r²SCAN run on Sm2Zr3Ge4 [P21/c] finished: volume of the conventional unit cell = 385.9 Å³, number of atoms in the cell = 18
PBEsol run on Mn5Co4Pd [P4/mmm] finished: cell volume (Z = 1) = 117.7 Å³
r²SCAN run on Sc3ZnGa2 [P-3m1] finished: cell volume (Z = 2) = 222.2 Å³
BEEF-vdW run on V3Al [Pm-3n] finished: cell volume = 111.1 Å³, number of atoms in the cell = 8
SevenNet-l3i5 (machine-learned potential) run on Mn4N [Pm-3m] finished: conventional cell volume = 52.45 Å³, number of atoms in the cell = 5
revPBE+D3 run on Ti2SnC MAX phase [P63/mmc] finished: unit cell volume (Z = 2) = 113.8 Å³
PET-OMat-S (machine-learned potential) run on GaAlAs2 [Cm] finished: unit cell volume = 568.1 Å³, number of formula units Z = 6
HSE06 run on Al5Sb3Te3 [Pmm2] finished: cell volume (Z = 1) = 341.0 Å³, volume per atom = 31.00 Å³
PBEsol run on Bi2O2Te [I4/mmm] finished: unit-cell volume = 198.7 Å³, number of formula units Z = 2, volume per atom = 19.87 Å³
PBEsol run on ThNi2Si2 [I4/mmm] finished: conventional cell volume = 154.8 Å³, number of formula units Z = 2
PET-MAD-S 1.6 (machine-learned potential) run on V12As3P [Fm-3] finished: unit-cell volume = 819.1 Å³, number of formula units Z = 4
rVV10 run on TlHIBr [Ima2] finished: unit cell volume = 492.5 Å³, number of atoms in the cell = 16
PBEsol run on cubic perovskite BaMoO3 finished: unit cell volume (Z = 1) = 64.54 Å³
PBE+D3(BJ) run on Ag2Pb [P6/mmm] finished: conventional cell volume = 64.48 Å³, number of atoms in the cell = 3
HSE06 run on CaY3Pt4Mg2 [C2] finished: volume of the unit cell = 433.1 Å³, number of atoms in the cell = 20, volume per atom = 21.66 Å³
r²SCAN run on BaSr11Al4O16F4 [P422] finished: unit-cell volume = 515.2 Å³, number of formula units Z = 1, volume per atom = 14.31 Å³